{"compound": "CoLiSiZr", "space_group": "P-43m", "method": "MACE-MPA-0 (machine-learned potential)", "cell volume [Å³]": 214.3, "number of atoms in the cell": 16}
{"compound": "Hf3MoAl2", "space_group": "P-3m1", "method": "DFT-r2SCAN", "volume of the conventional unit cell (6 atoms) [Å³]": 110.8}
{"compound": "O4PtTi", "space_group": "P21/m", "method": "DFT-r2SCAN", "conventional cell volume [Å³]": 138.0, "number of formula units Z": 2}
{"compound": "AgNb3", "space_group": "Pm-3m", "method": "WC", "unit cell volume [Å³]": 69.83, "number of formula units Z": 1, "volume per atom [Å³]": 17.46}
{"compound": "Mn3Sn", "space_group": "Pm-3n", "method": "DFT-PBEsol", "remark": "not the ground state", "volume of the unit cell (Z = 2) [Å³]": 104.7}
{"compound": "B21W5", "space_group": "P63/m", "method": "optB86b-vdW", "unit-cell volume [Å³]": 445.1, "number of atoms in the cell": 52}
{"compound": "AlTaO4", "space_group": "Cmc21", "method": "DFT-r2SCAN", "unit cell volume (24 atoms) [Å³]": 285.2, "volume per atom [Å³]": 11.88}
{"compound": "CdS2Zn", "space_group": "R3m", "method": "Stillinger-Weber (force field)", "unit cell volume (hexagonal axes) [Å³]": 531.5, "number of formula units Z": 6}
{"compound": "BaGa4", "space_group": "I4/mmm", "method": "DFT-r2SCAN", "unit-cell volume (Z = 2) [Å³]": 223.7, "volume per atom [Å³]": 22.37}
{"compound": "CN2Nb3", "space_group": "P-6m2", "method": "DFT-PBE", "conventional cell volume (6 atoms) [Å³]": 66.72, "volume per atom [Å³]": 11.12}
{"compound": "PbTi2SiO8", "space_group": "P3m1", "method": "DFT (LDA)", "unit-cell volume [Å³]": 279.4, "number of atoms in the cell": 12}
{"compound": "Br6Na2S", "space_group": "R-3", "method": "r2SCAN+rVV10", "unit cell volume (hexagonal axes, Z = 3) [Å³]": 742.2, "volume per atom [Å³]": 27.49}
{"compound": "Al4As3GaP2", "space_group": "Cm", "method": "GFN1-xTB (tight binding)", "unit cell volume (20 atoms) [Å³]": 436.6, "volume per atom [Å³]": 21.83}
{"compound": "Ni2CoGe", "space_group": "F-43m", "method": "DFT-r2SCAN", "volume of the unit cell (16 atoms) [Å³]": 175.5, "volume per atom [Å³]": 10.97}
{"compound": "LiSbTe2", "space_group": "R-3m", "method": "DFT-r2SCAN", "cell volume V (hexagonal axes) [Å³]": 344.2, "number of atoms in the cell": 12}
{"compound": "scandium oxide", "space_group": "R-3c", "method": "AM05", "unit cell volume (hexagonal axes, Z = 6) [Å³]": 347.5}
{"compound": "BePbSn2As4", "space_group": "I-4", "method": "DFT-r2SCAN", "unit cell volume (Z = 2) [Å³]": 439.3}
{"compound": "PSn3Y5", "space_group": "P63/mcm", "method": "DFT-r2SCAN", "conventional cell volume (Z = 2) [Å³]": 482.4}
{"compound": "O6Sr2TiZr", "space_group": "P4/mmm", "method": "MACE-MPA-0+D3(BJ) (machine-learned potential)", "unit-cell volume [Å³]": 133.3, "number of formula units Z": 1}
{"compound": "Al2OY4", "space_group": "I4/mmm", "method": "DFT-r2SCAN", "unit cell volume [Å³]": 337.5, "number of formula units Z": 2, "volume per atom [Å³]": 24.11}
{"compound": "BaCd3Zn", "space_group": "I4mm", "method": "r2SCAN+SOC", "volume of the unit cell [Å³]": 266.2, "number of atoms in the cell": 10}
{"compound": "tellurium trioxide", "space_group": "R-3c", "method": "PBE+D3(BJ)", "volume of the conventional unit cell (hexagonal axes) [Å³]": 295.0, "number of atoms in the cell": 24}
{"compound": "Ca2LaRuO6", "space_group": "Pc", "method": "DFT-r2SCAN", "volume of the conventional unit cell [Å³]": 264.6, "number of formula units Z": 2, "volume per atom [Å³]": 13.23}
{"compound": "CaMgSi", "space_group": "Pnma", "method": "DFT-r2SCAN", "volume of the unit cell [Å³]": 273.6, "number of atoms in the cell": 12}
{"compound": "MoReS4", "space_group": "Pmma", "method": "PBE+D3(BJ)", "unit cell volume (12 atoms) [Å³]": 204.2}
{"compound": "Cu5Fe3", "space_group": "I4/mmm", "method": "DFT-r2SCAN", "volume of the conventional unit cell [Å³]": 189.1, "number of formula units Z": 2}
{"compound": "CHfNTa", "space_group": "R3m", "method": "LAK", "volume of the unit cell (hexagonal axes, 12 atoms) [Å³]": 139.8, "volume per atom [Å³]": 11.65}
{"compound": "Rb2ZrClI3Br2", "space_group": "Cm", "method": "PET-MAD-S 1.6 (machine-learned potential)", "unit-cell volume (Z = 2) [Å³]": 693.8, "volume per atom [Å³]": 38.54}
{"compound": "NbAg3", "space_group": "Pm-3m", "method": "SevenNet-0 (machine-learned potential)", "unit-cell volume (4 atoms) [Å³]": 72.72}
{"compound": "AuLa2P3Pt4", "space_group": "P-4m2", "method": "DFT-r2SCAN", "conventional cell volume (Z = 1) [Å³]": 188.0}
{"compound": "IrGe", "space_group": "Pnma", "method": "PET-OMat-S (machine-learned potential)", "unit cell volume (Z = 4) [Å³]": 128.1, "volume per atom [Å³]": 16.01}
{"compound": "HgMgS4Zn2", "space_group": "P3m1", "method": "AM05", "conventional cell volume [Å³]": 173.7, "number of atoms in the cell": 8}